Task: estimate the GGA-PBE result for IrInSn3 (P3121).
Answer: average volume per atom 23.8 Å³ per atom